ZnSiO₃ (I4̄m2) by r2SCAN -> magnetic moment per atom 0.0 μB/atom
CaPu₂F₇ (R3̄m) by r2SCAN+U -> magnetic moment per atom 1.1 μB/atom
Ir₃₂ZnAl₃₁ (Im3̄m) by r2SCAN -> magnetic moment per atom 0.0 μB/atom
CsSrUBr6 (P-31c) by r2SCAN+U -> magnetic moment per atom 0.3 μB/atom
Li₁₂MnO₇ (R3̄m) by r2SCAN+U -> magnetic moment per atom 0.0 μB/atom
V₅Re₄S (Cmcm) by PBEsol -> magnetic moment per atom 0.0 μB/atom
IrCo₂Ni₂ (P4/m), (1,1) superlattice by MS-B86bl -> magnetic moment per atom 1.1 μB/atom
MgPd₃B (Pm3̄m) by r2SCAN -> magnetic moment per atom 0.0 μB/atom
Zr2TiZnC (P4/mmm) by r2SCAN -> magnetic moment per atom 0.0 μB/atom
Hf5Co4Cu (P4/mmm) by r2SCAN -> magnetic moment per atom 0.3 μB/atom
NbV₃O₄(PO₄)₄ (Pm) by r2SCAN+U -> magnetic moment per atom 0.0 μB/atom
Y₇Ni₂Se₂ (Imm2) by r2SCAN -> magnetic moment per atom 0.1 μB/atom
Tl₂CuCrS₄ (Fddd) by r2SCAN -> magnetic moment per atom 0.1 μB/atom
Ca₃La (P4/nmm) by r2SCAN (remark: the magnetic order is undecided) -> magnetic moment per atom 0.0 μB/atom
YAlSiTe (P3m1) by r2SCAN+rVV10 -> magnetic moment per atom 0.0 μB/atom
Ba₃Cu₂RuO₉ (C2/m) by r2SCAN+U -> magnetic moment per atom 0.0 μB/atom
Y₃Ir₂Si₂ (Pbcm) by r2SCAN -> magnetic moment per atom 0.1 μB/atom
NbCo3 (Fm-3m), on the lattice of NbCu3 by WC -> magnetic moment per atom 1.0 μB/atom; vs experimental value: unstrained NbCo3 (C15, Fd-3m): saturation moment per atom 0.128 μB
La₄RuGe (C2/c) by r2SCAN -> magnetic moment per atom 0.1 μB/atom
Na₃Au₃As₂ (R3̄m) by r2SCAN+rVV10 -> magnetic moment per atom 0.0 μB/atom
Fe2Pt3Mn (C2/m) by r2SCAN (remark: not the ground state) -> magnetic moment per atom 1.9 μB/atom
Cs₂TeO₃ (P321) by HSE06 -> magnetic moment per atom 0.0 μB/atom
Sr₂UVO₆ (P2₁/c) by r2SCAN+U -> magnetic moment per atom 0.0 μB/atom
CaSiP₂ (P4₁2₁2) by r2SCAN -> magnetic moment per atom 0.0 μB/atom